Simulation summary

compound & symmetry & case & method & result \\
\hline
MgZnSe (Mg content 48.9%) & F$\bar{4}$3m, cubic & randomly mixed alloy & r²SCAN+rVV10 & average magnesium–selenium nearest-neighbour (NN) separation 2.55 Å; average zinc–selenium nearest-neighbour (NN) separation 2.46 Å \\
Mg$_{2}$Si$_{0.743}$Sn$_{0.257}$ & Fm$\bar{3}$m, cubic & randomly mixed alloy & r2SCAN & average magnesium–silicon nearest-neighbour (NN) separation 2.77 Å; average magnesium–tin nearest-neighbour (NN) separation 2.87 Å \\
CuAl0.25Ga0.75Se2 & I-42d & random alloy & r2SCAN & average aluminum–selenium nearest-neighbour (NN) separation 2.41 Å; average gallium–selenium nearest-neighbour (NN) separation 2.43 Å \\
Cr$_{0.25}$Ni$_{0.75}$B & Cmcm, orthorhombic & randomly mixed alloy & r2SCAN & average chromium–boron nearest-neighbour (NN) separation 2.15 Å; average nickel–boron nearest-neighbour (NN) separation 2.16 Å \\
Pt$_{0.65}$Mo$_{0.35}$Se$_{2}$ & P$\bar{3}$m1, trigonal & randomly mixed alloy & r²SCAN+rVV10 & average platinum–selenium nearest-neighbour (NN) separation 2.52 Å; average molybdenum–selenium nearest-neighbour (NN) separation 2.57 Å \\
FePd0.75Ni0.25 & P4/mmm & random alloy & r2SCAN & average iron–palladium nearest-neighbour (NN) separation 2.66 Å; average iron–nickel nearest-neighbour (NN) separation 2.60 Å; mean separation between nearest-neighbor palladium atoms 2.69 Å; average palladium–nickel nearest-neighbour (NN) separation 2.63 Å; mean separation between nearest-neighbor nickel atoms 2.58 Å \\
(V$_{0.75}$Cr$_{0.25}$)$_{2}$WO$_{6}$ & P4$_{2}$/mnm, tetragonal & randomly mixed alloy & r²SCAN+U & average vanadium–oxygen nearest-neighbour (NN) separation 2.01 Å; average chromium–oxygen nearest-neighbour (NN) separation 1.99 Å \\
MnIr$_{0.5}$Pd$_{0.5}$ & P4/mmm, tetragonal & randomly mixed alloy & r2SCAN & average manganese–iridium nearest-neighbour (NN) separation 2.68 Å; average manganese–palladium nearest-neighbour (NN) separation 2.69 Å; mean separation between nearest-neighbor iridium atoms 2.75 Å; average iridium–palladium nearest-neighbour (NN) separation 2.81 Å; mean separation between nearest-neighbor palladium atoms 2.80 Å \\
Ti0.75Hf0.25Si2 & Cmcm & random alloy & r2SCAN & average titanium–silicon nearest-neighbour (NN) separation 2.68 Å; average hafnium–silicon nearest-neighbour (NN) separation 2.73 Å \\
CdTeS (S content 88.6%) & F$\bar{4}$3m, cubic & randomly mixed alloy & r²SCAN+rVV10 & average cadmium–tellurium nearest-neighbour (NN) separation 2.78 Å; average cadmium–sulfur nearest-neighbour (NN) separation 2.54 Å \\
BaNb$_{0.25}$Ti$_{0.75}$O$_{3}$ & Pm$\bar{3}$m, cubic & randomly mixed alloy & r2SCAN & average niobium–oxygen nearest-neighbour (NN) separation 2.01 Å; average titanium–oxygen nearest-neighbour (NN) separation 2.01 Å \\
Ga$_{0.867}$Ir$_{0.133}$As & F$\bar{4}$3m, cubic & randomly mixed alloy & r2SCAN & average gallium–arsenic nearest-neighbour (NN) separation 2.46 Å; average iridium–arsenic nearest-neighbour (NN) separation 2.37 Å \\
TiAlGa (Ga content 25%) & P4/mmm, tetragonal & randomly mixed alloy & r2SCAN & average titanium–aluminum nearest-neighbour (NN) separation 2.84 Å; average titanium–gallium nearest-neighbour (NN) separation 2.82 Å; mean separation between nearest-neighbor aluminum atoms 2.80 Å; average aluminum–gallium nearest-neighbour (NN) separation 2.81 Å; mean separation between nearest-neighbor gallium atoms 2.86 Å \\
Cr$_{0.75}$V$_{0.25}$B & Cmcm, orthorhombic & randomly mixed alloy & r2SCAN & average chromium–boron nearest-neighbour (NN) separation 2.19 Å; average vanadium–boron nearest-neighbour (NN) separation 2.21 Å \\
CaV1.5Rh0.5O4 & P21/c & random alloy & r²SCAN+U & average vanadium–oxygen nearest-neighbour (NN) separation 2.04 Å; average rhodium–oxygen nearest-neighbour (NN) separation 2.07 Å \\
Co$_{0.25}$Zn$_{0.75}$Pt & P4/mmm, tetragonal & randomly mixed alloy & r2SCAN & mean separation between nearest-neighbor cobalt atoms 2.71 Å; average cobalt–zinc nearest-neighbour (NN) separation 2.82 Å; average cobalt–platinum nearest-neighbour (NN) separation 2.66 Å; mean separation between nearest-neighbor zinc atoms 2.85 Å; average zinc–platinum nearest-neighbour (NN) separation 2.66 Å \\
Al0.867Mn0.133As & F-43m & random alloy & r2SCAN & average aluminum–arsenic nearest-neighbour (NN) separation 2.46 Å; average manganese–arsenic nearest-neighbour (NN) separation 2.48 Å \\
LaTi$_{0.125}$Y$_{0.875}$O$_{3}$ & Pnma, orthorhombic & randomly mixed alloy & r²SCAN+U & average titanium–oxygen nearest-neighbour (NN) separation 2.11 Å; average yttrium–oxygen nearest-neighbour (NN) separation 2.26 Å \\
InGaP (In content 36.9%) & F$\bar{4}$3m, cubic & randomly mixed alloy & r²SCAN+rVV10 & average indium–phosphorus nearest-neighbour (NN) separation 2.52 Å; average gallium–phosphorus nearest-neighbour (NN) separation 2.37 Å \\
Cu$_{2}$Cd$_{0.625}$Zn$_{0.375}$GeS$_{4}$ & Pmn2$_{1}$, orthorhombic & randomly mixed alloy & r2SCAN & average cadmium–sulfur nearest-neighbour (NN) separation 2.54 Å; average zinc–sulfur nearest-neighbour (NN) separation 2.37 Å \\
Zn$_{0.5}$Mg$_{0.5}$GeO$_{3}$ & R$\bar{3}$, rhombohedral & randomly mixed alloy & r2SCAN & average zinc–oxygen nearest-neighbour (NN) separation 2.14 Å; average magnesium–oxygen nearest-neighbour (NN) separation 2.10 Å \\
Zr(Se$_{0.924}$O$_{0.076}$)$_{2}$ & P$\bar{3}$m1, trigonal & randomly mixed alloy & r²SCAN+rVV10 & average zirconium–selenium nearest-neighbour (NN) separation 2.69 Å; average zirconium–oxygen nearest-neighbour (NN) separation 2.12 Å \\